Computed values

DFT-r2SCAN gives Ti6Ge2N9 (R-3m) a unit cell volume (hexagonal axes) of 525.3 Å³ and a number of formula units Z of 3. PET-OMAD-S (machine-learned potential) gives K3As (P63/mmc) a unit cell volume of 291.9 Å³ and a number of atoms in the cell of 8. DFT (LDA) gives TaAgAl2 (P4/mmm) a cell volume V of 62.90 Å³ and a number of formula units Z of 1. DFT-PBEsol predicts that In4AlN2As3 (R3m) has a conventional cell volume (hexagonal axes) of 644.6 Å³, a number of formula units Z of 3 and a volume per atom of 21.49 Å³. DFT-r2SCAN gives Cu7O8 (Immm) a cell volume V of 364.8 Å³ and a number of formula units Z of 2. PET-MAD-S 1.6+D3(BJ) (machine-learned potential) gives trigonal Se (P3221) (remark: doubtful: it relaxed to a cell whose proportions differ from the given one's by over 8%) a unit cell volume (3 atoms) of 82.68 Å³. DFT-r2SCAN predicts that ordered Ga0.5Al0.5 (I41/amd) has a unit cell volume (8 atoms) of 132.3 Å³ and a volume per atom of 16.54 Å³. r2SCAN+rVV10 predicts that BaAlSiF (P3m1) has a cell volume V of 89.56 Å³ and a number of atoms in the cell of 4. SevenNet-0 (machine-learned potential) predicts that CdHfO3 (R3c) has a unit cell volume (hexagonal axes) of 393.1 Å³, a number of formula units Z of 6 and a volume per atom of 13.10 Å³. DFT-r2SCAN predicts that Sm2Rh3Ge5 (Ibam) has a unit cell volume (40 atoms) of 722.0 Å³ and a volume per atom of 18.05 Å³. DFT-r2SCAN predicts that Na2Hf2O5 (C2/m) has a cell volume V of 295.3 Å³, a number of formula units Z of 2 and a volume per atom of 16.41 Å³. DFT-r2SCAN gives InGa4AlP4Sb2 (Cm) a cell volume V of 574.7 Å³, a number of formula units Z of 2 and a volume per atom of 23.95 Å³. DFT-r2SCAN predicts that Co2ZnB (P-6m2) has a unit cell volume (4 atoms) of 40.00 Å³. r2SCAN0 gives Ba3TiO5 (I4/mcm) a unit-cell volume (36 atoms) of 628.6 Å³ and a volume per atom of 17.46 Å³. DFT-HSE06 gives Al7P2As4Sb (R3m) a unit cell volume (hexagonal axes) of 968.4 Å³ and a number of formula units Z of 3. DFT-r2SCAN gives LuCoH6 (R-3m) a unit cell volume (hexagonal axes) of 167.3 Å³, a number of formula units Z of 3 and a volume per atom of 6.971 Å³.